First-principles data

r2SCAN+U run on FeO(OH) [Pmn21, #31] finished: unit cell volume (Z = 4) = 132.3 Å³
DFT-PBEsol run on InGaAlP3 [P3m1] finished: volume of the conventional unit cell (Z = 1) = 131.5 Å³
DFT-r2SCAN run on face-centered cubic Pd finished: cell volume = 59.83 Å³, number of atoms in the cell = 4, volume per atom = 14.96 Å³
rev-vdW-DF2 run on MnRhCl6 [C2, #5] finished: cell volume = 354.5 Å³, number of atoms in the cell = 16
OFR2 run on HfTaNb2N4 [P4mm, #99] finished: volume of the conventional unit cell (8 atoms) = 86.55 Å³
DFT-r2SCAN run on Fe3CoGa [R-3m, #166] finished: volume of the unit cell (hexagonal axes) = 354.6 Å³, number of formula units Z = 6
DFT-PBEsol run on Cu9Al [Pbcm, #57] finished: cell volume (Z = 4) = 467.6 Å³
DFT-r2SCAN run on BaAuO2 [C2/m, #12] finished: volume of the unit cell (Z = 4) = 288.8 Å³
DFT-r2SCAN run on CuAlSn2 [P-1, #2] finished: unit cell volume (Z = 18) = 1758 Å³
DFT-r2SCAN run on CaLa2Ni2Pt7 [R-3m] finished: volume of the conventional unit cell (hexagonal axes) = 658.1 Å³, number of formula units Z = 3
DFT-HSE06 run on Zn4Ga3Al5O16 [R32, #155] finished: volume of the conventional unit cell (hexagonal axes) = 1641 Å³, number of formula units Z = 6
DFT-PBEsol run on La3BiSc2Al2O12 [P-4, #81] finished: unit cell volume (Z = 1) = 236.4 Å³
r2SCAN+U run on Ce6PaO12 [R-3, #148] finished: unit-cell volume (hexagonal axes) = 909.7 Å³, number of atoms in the cell = 57, volume per atom = 15.96 Å³
HSE12 run on HfNi4S4 [I-42m, #121] finished: cell volume = 294.6 Å³, number of formula units Z = 2
DFT-r2SCAN run on CuAu3S2 [P-1, #2] finished: volume of the conventional unit cell = 539.5 Å³, number of atoms in the cell = 24
DFT-HSE06 run on TaNbV3Al [R3m, #160] finished: cell volume V (hexagonal axes, Z = 3) = 269.5 Å³
r2SCAN+U+rVV10 run on MnGeTeO6 [P-31c] finished: volume of the conventional unit cell = 201.8 Å³, number of formula units Z = 2, volume per atom = 11.21 Å³
HISS run on Ti2TaAl3 [Cmmm, #65] finished: unit cell volume (Z = 2) = 193.0 Å³
DFT-r2SCAN run on MgNiB [Pnma] finished: unit cell volume (12 atoms) = 132.7 Å³
DFT-r2SCAN run on Ag6Au2In [C2/c, #15] finished: unit cell volume = 647.6 Å³, number of atoms in the cell = 36, volume per atom = 17.99 Å³
DFT-PBEsol run on MgPb2ZnSe4 [I-4] finished: unit cell volume = 488.5 Å³, number of formula units Z = 2
r2SCAN+rVV10 run on Li2BaGeSe4 [I-42m, #121] finished: cell volume V (16 atoms) = 406.2 Å³
mBEEF run on Y3N2 [P-3m1, #164] finished: unit cell volume (Z = 1) = 92.29 Å³
DFT-HSE06 run on Pb6SnS7 [R-3m, #166] finished: volume of the conventional unit cell (hexagonal axes, Z = 3) = 1104 Å³